Simulation summary

DFT-HSE06 gives LiSr3AuO6 (R-3c) a computed least direct gap of 3.83 eV, a computed band gap with spin-orbit coupling of 3.80 eV and a computed least direct gap with spin-orbit coupling of 3.85 eV. DFT-HSE06 predicts that BaSrAlNbO₆ (F4̄3m, #216) has a computed least direct gap of 4.50 eV and a computed band gap with spin-orbit coupling of 4.46 eV. r2SCAN+rVV10 gives CaCe₂Se₄ (I4̄2d, #122) a computed least direct gap of 0.93 eV. DFT-HSE06 predicts that CsC₂N₅ (C2/c, #15) has a computed least direct gap of 5.59 eV and a computed band gap with spin-orbit coupling of 5.59 eV. DFT-HSE06 predicts that Pb2MgIrO6 (C2/m) has a computed least direct gap of 1.16 eV. DFT-HSE06 predicts that RaSrO2 (R-3m) has a computed least direct gap of 3.84 eV. DFT-HSE06 predicts that Ir(HF₂)F₄ (C2/m, #12) has a computed least direct gap of 1.94 eV. DFT-HSE06 gives K₃EuSi₃O₈(OH)₂ (Pnma, #62) a computed least direct gap of 4.13 eV. r2SCAN+rVV10 predicts that Cs2TlYBr6 (P21/c) has a computed least direct gap of 4.08 eV and a computed band gap with spin-orbit coupling of 3.69 eV. DFT-HSE06 predicts that RbBa₂Ni₂F₉ (R3m, #160) has a computed least direct gap of 6.40 eV. HSE06+D3 gives Y₂GeI₂ (R3̄m, #166) a computed least direct gap of 0.94 eV, a computed band gap with spin-orbit coupling of 0.34 eV, a density of 5.44 g/cm³ and an energy above competing phases of -49 meV/atom. DFT-HSE06 gives Sr₂La₆Cu₃IrO₁₆ (C2/m, #12) a computed least direct gap of 1.61 eV. DFT-HSE06 gives ZnInSnN₃ (Cc, #9) a computed least direct gap of 1.06 eV and a computed band gap with spin-orbit coupling of 1.06 eV. DFT-HSE06 predicts that TlN2F (Cm) has a computed least direct gap of 4.34 eV, a computed band gap with spin-orbit coupling of 3.92 eV and a computed least direct gap with spin-orbit coupling of 4.24 eV. DFT-HSE06 predicts that AgZn₂WO₆ (P1, #1) has a computed least direct gap of 2.07 eV and a computed band gap with spin-orbit coupling of 1.87 eV. r2SCAN+U predicts that cobalt sulfate (Cmcm, #63) has a computed least direct gap of 3.64 eV. DFT-HSE06 gives BiSnMoO6 (P42nm) a computed least direct gap of 1.95 eV. DFT-HSE06 gives ordered Sr₀.₈Ca₀.₂O (I4/m, #87) a computed least direct gap of 4.98 eV and a computed band gap with spin-orbit coupling of 4.86 eV. DFT-HSE06 gives Li2Pb3PuS6 (C2/m) a computed least direct gap of 1.36 eV. DFT-HSE06 gives MgMnV2O6 (Cm) a computed least direct gap of 3.51 eV. DFT-HSE06 predicts that BaIr2F12 (P-1) has a computed least direct gap of 2.06 eV. DFT-HSE06 gives Ca3Fe2Mo2O12 (P1) a computed least direct gap of 3.06 eV. DFT-r2SCAN gives La₂CdO₂S₂ (P4₂/nmc, #137) a computed least direct gap of 2.91 eV. DFT-HSE06 predicts that TlLaW₂O₈ (P2, #3) has a computed least direct gap of 3.35 eV and a computed band gap with spin-orbit coupling of 3.29 eV.